DFT results

## triclinic Mg₄Ta₂O₉ (P1, No. 1)
r2SCAN results
unit-cell volume (15 atoms): 167.4 Å³

## monoclinic Ag₂Ga₂SSe₃ (C2, No. 5)
HISS results
cell volume (16 atoms): 381.8 Å³
volume per atom: 23.86 Å³

## orthorhombic YAl (Cmcm, No. 63)
PBEsol results
cell volume V: 190.5 Å³
number of formula units Z: 4

## hexagonal LaTaSi₃ (P6₃/mmc, No. 194)
PET-OMAD-S (machine-learned potential) results
unit cell volume: 187.7 Å³
number of formula units Z: 2
volume per atom: 18.77 Å³

## orthorhombic Sn₂TiSiO₈ (Immm, No. 71)
PBE results
unit cell volume (24 atoms): 262.5 Å³
volume per atom: 10.94 Å³

## tetragonal CaAu₃Ge (P4/nmm, No. 129)
r2SCAN results
unit-cell volume: 209.6 Å³
number of formula units Z: 2

## LiCd2GaSe4 (I-4)
HSE06 results
unit cell volume: 415.5 Å³
number of formula units Z: 2

## cubic BeTe (F-43m, No. 216)
PBEsol results
volume of the conventional unit cell (8 atoms): 176.8 Å³
volume per atom: 22.10 Å³

## rhombohedral Y₂MnSe₃S (R-3m, No. 166)
PET-OMat-S (machine-learned potential) results
unit cell volume (hexagonal axes): 1130 Å³
number of formula units Z: 6

## tetragonal HfIr₂Cu (P4/mmm, No. 123)
PET-MAD-S 1.6 (machine-learned potential) results
volume of the conventional unit cell: 60.02 Å³
number of formula units Z: 1

## trigonal Rh₂CuAl₃ (P3m1, No. 156)
WC results
cell volume (Z = 1): 83.91 Å³
volume per atom: 13.98 Å³

## orthorhombic MgHg₂Pb₂Te₅ (Imm2, No. 44)
PBEsol results
cell volume V: 772.4 Å³
number of atoms in the cell: 20

## tetragonal LiCu₁₅InB₁₅S₃₂ (P-4, No. 81)
B3LYP results
conventional cell volume (Z = 1): 976.0 Å³

## rhombohedral Cr(SO₄)₂ (R3, No. 146)
r²SCAN+U results
cell volume (hexagonal axes, Z = 9): 1236 Å³
volume per atom: 12.48 Å³

## cubic Rb₂LuAgCl₆ (Fm-3m, No. 225)
PBEsol results
unit cell volume (Z = 4): 1131 Å³
volume per atom: 28.27 Å³

## orthorhombic Hf₂B₃C (Imm2, No. 44)
PBEsol results
cell volume V (12 atoms): 113.1 Å³
volume per atom: 9.425 Å³